Simulation summary

crystal, space group, functional, result
Ti5Ru4Al, P4/mmm, MACE-MPA-0 (machine-learned potential), shear modulus (Hill average) 76.99 GPa; Young's modulus (Hill average) 202.7 GPa; elastic constant C11 324.9 GPa; elastic constant C12 123.1 GPa; elastic constant C13 139.7 GPa; elastic constant C33 221.3 GPa
Ta2Nb3HfC6, P3m1, MACE-MPA-0 (machine-learned potential), shear modulus (Hill average) 198.0 GPa; Young's modulus (Hill average) 497.5 GPa; elastic constant C11 589.2 GPa; elastic constant C12 196.3 GPa; elastic constant C13 228.4 GPa; elastic constant C33 573.8 GPa
FeNi2, Pnma, MACE-MPA-0 (machine-learned potential), shear modulus (Hill average) 92.29 GPa; Young's modulus (Hill average) 239.2 GPa; Poisson's ratio (Hill average) 0.296; longitudinal speed of sound in a polycrystal 6.119 km/s; transverse speed of sound in a polycrystal 3.294 km/s; elastic Debye temperature 488.3 K
Rb2SnH5F, I4mm, PET-MAD-S 1.6 (machine-learned potential), shear modulus (Hill average) 8.02 GPa; Young's modulus (Hill average) 20.26 GPa; elastic constant C11 27.68 GPa; elastic constant C12 7.89 GPa; elastic constant C13 7.94 GPa; elastic constant C33 25.63 GPa
MgHg2ZnTe4, R3m, PET-OMat-S (machine-learned potential), shear modulus (Hill average) 13.91 GPa; Young's modulus (Hill average) 36.86 GPa; elastic constant C11 57.15 GPa; elastic constant C12 25.56 GPa; elastic constant C13 21.71 GPa; elastic constant C33 63.02 GPa
TaPtSi, P-62m, SevenNet-l3i5 (machine-learned potential), shear modulus (Hill average) 52.42 GPa; Young's modulus (Hill average) 146.1 GPa; elastic constant C11 289.6 GPa; elastic constant C12 195.5 GPa; elastic constant C13 202.6 GPa; elastic constant C33 279.8 GPa
AuRhO2, R-3m, SevenNet-l3i5 (machine-learned potential), shear modulus (Hill average) 38.53 GPa; Young's modulus (Hill average) 107.1 GPa; elastic constant C11 195.0 GPa; elastic constant C12 119.8 GPa; elastic constant C13 144.3 GPa; elastic constant C33 317.2 GPa
Sc3Se2S, Cmcm, SevenNet-l3i5 (machine-learned potential), shear modulus (Hill average) 35.69 GPa; Young's modulus (Hill average) 93.88 GPa; highest zone-centre vibration of the computed cell 282.5 cm⁻¹; energy of mixing from ScS and ScSe in the P63/mmc structure -6.020 meV/atom; Poisson's ratio (Hill average) 0.315; longitudinal speed of sound in a polycrystal 5.410 km/s
Mg6CdZnS8, P4/mmm, MACE-MPA-0 (machine-learned potential), shear modulus (Hill average) 42.05 GPa; Young's modulus (Hill average) 105.7 GPa; elastic constant C11 121.2 GPa; elastic constant C12 46.44 GPa; elastic constant C13 47.30 GPa; elastic constant C33 126.9 GPa
Cu5Ag5Sn2, Pmmm, SevenNet-0 (machine-learned potential), shear modulus (Hill average) 15.52 GPa; Young's modulus (Hill average) 44.05 GPa; Poisson's ratio (Hill average) 0.420; longitudinal speed of sound in a polycrystal 3.483 km/s; transverse speed of sound in a polycrystal 1.296 km/s; elastic Debye temperature 172.4 K
ScZrRuIn, P4mm, PET-MAD-S 1.6 (machine-learned potential), shear modulus (Hill average) 37.71 GPa; Young's modulus (Hill average) 97.80 GPa; elastic constant C11 189.2 GPa; elastic constant C12 34.87 GPa; elastic constant C13 66.43 GPa; elastic constant C33 73.76 GPa
Au9Cu2Ag, Cmmm, PET-OMat-S (machine-learned potential), shear modulus (Hill average) 16.23 GPa; Young's modulus (Hill average) 46.73 GPa; highest zone-centre vibration of the computed cell 170.9 cm⁻¹; energy of mixing from Au3Cu and Au3Ag in the P4/mmm structure 17.04 meV/atom; Poisson's ratio (Hill average) 0.439; longitudinal speed of sound in a polycrystal 3.026 km/s